DFT results

Within PBE+D3(BJ), a sheet of CuGaI$_{4}$ (C2/m) (thickness of 2 layers) is found to have a cleavage energy E$_{cl}$ of 0.27 J/m^2. A sheet of HfSnS4 (C2/m) (1 layer) was studied in PBE+D3(BJ), where its cleavage energy E$_{cl}$ equals 0.34 J/m^2. Within PBE+D3(BJ), a sheet of SnCuO$_{2}$ (P4mm) (thickness of 4 layers) (remark: doubtful) is found to have a cleavage energy E$_{cl}$ of 0.43 J/m^2. Within optB88-vdW, a sheet of TiS$_{2}$ (P-3m1) (thickness of 3 layers) is found to have a cleavage energy E$_{cl}$ of 0.48 J/m^2. A sheet of MoSeTe (P-3m1) (thickness of 3 layers) was studied in optB88-vdW, where its cleavage energy E$_{cl}$ equals 0.39 J/m^2. A sheet of ordered MoSe$_{1.75}$S$_{0.25}$ (R3m) (thickness of 2 layers) was studied in PBE+D3(BJ), where its cleavage energy E$_{cl}$ equals 0.57 J/m^2. Within r²SCAN+D3(BJ)-ATM, a sheet of MoPBr (P6$_{3}$mc) (thickness of 3 layers) is found to have a cleavage energy E$_{cl}$ of 0.82 J/m^2. Within optB88-vdW, a sheet of 2H-SnS2 (P-3m1) (1 layer) is found to have a cleavage energy E$_{cl}$ of 0.38 J/m^2. A sheet of WSSe (R3m) (1-layer) was studied in PBE+D3(BJ), where its cleavage energy E$_{cl}$ equals 0.59 J/m^2. Within PBE+D3(BJ), a sheet of MnGa$_{2}$S$_{4}$ (R3m) (1-layer) is found to have a cleavage energy E$_{cl}$ of 0.50 J/m^2. A sheet of SnBiSbTe$_{4}$ (R3m) (1-layer) was studied in rev-vdW-DF2, where its cleavage energy E$_{cl}$ equals 0.36 J/m^2. A sheet of PdTaNbS$_{6}$ (Cm) (1-layer) was studied in PBE+D3(BJ), where its cleavage energy E$_{cl}$ equals 0.52 J/m^2. Within PET-OMAD-S+D3(BJ) (machine-learned potential), a sheet of ordered BiSbSe$_{0.5}$S$_{1.5}$Te (Pm) (1-layer) is found to have a cleavage energy E$_{cl}$ of 0.62 J/m^2. A sheet of ScSbSTe$_{2}$ (R3m) (thickness of 3 layers) was studied in LDA, where its cleavage energy E$_{cl}$ equals 0.77 J/m^2. A sheet of InSbSe3 (R3m) (1 layer) was studied in PET-MAD-S 1.6+D3(BJ) (machine-learned potential), where its cleavage energy E$_{cl}$ equals 0.40 J/m^2. Within LDA, a sheet of InGaSe2 (R3m) (4 layers) is found to have a cleavage energy E$_{cl}$ of 0.16 J/m^2.